Q: What does r²SCAN give for cubic calcium pyroniobate in Fd-3m?
A: The electron effective mass m_n* (density of states) is 1.2 m_0, the effective density of states at the conduction band edge at room temperature is 3.1e+19 per cm³, the energy offset of the second conduction band from the first is 0.00 eV, the hole mass is 2.8 m_0, the hole density-of-states effective mass is 5.1 m_0 and the VB effective density of states at room temperature is 2.9e+20 per cm³.